First-principles data

- La2PdZnSb2O2 [P-4m2], on the lattice of La2PdZnAs2O2: PBEsol+DMFT electronic specific heat coefficient C_el/T 7.864 mJ/(mol K²)
- Ir8Ru [No. 139]: PBEsol+DMFT electronic specific heat coefficient C_el/T 18.801 mJ/(mol K²)
- Ag3Ni2Sc3 [No. 189]: PBEsol+DMFT electronic specific heat coefficient C_el/T 17.008 mJ/(mol K²)
- diniobium carbide (Nb2C) [No. 164]: PBEsol+DMFT electronic specific heat coefficient C_el/T 2.928 mJ/(mol K²) [experiment: Nb2C (orthorhombic): Sommerfeld coefficient = 0.84 mJ/(mol K²) (low-temperature specific heat)]
- AuPdSrSi2 [No. 119]: PBEsol+DMFT electronic specific heat coefficient C_el/T 4.780 mJ/(mol K²)
- Al5CuAgCo [No. 156]: PBEsol+DMFT electronic specific heat coefficient C_el/T 6.088 mJ/(mol K²)
- VTi2S2Se4 [No. 156], keeping the Nb2VS2Se4 lattice: PBEsol+DMFT electronic specific heat coefficient C_el/T 18.792 mJ/(mol K²)
- BaPbCoGe2 [I4mm], on the lattice of BaPbRhGe2: PBEsol+DMFT electronic specific heat coefficient C_el/T 11.280 mJ/(mol K²)
- MoBaSe3 [No. 221]: PBEsol+DMFT electronic specific heat coefficient C_el/T 12.675 mJ/(mol K²)
- V2HfN [No. 129]: PBEsol+DMFT electronic specific heat coefficient C_el/T 13.304 mJ/(mol K²)
- Ni3CoCa2 [No. 12], keeping the Ca2CoPt3 lattice: PBEsol+DMFT electronic specific heat coefficient C_el/T 43.308 mJ/(mol K²)
- NiCaC2 [No. 38]: PBEsol+DMFT electronic specific heat coefficient C_el/T 1.220 mJ/(mol K²)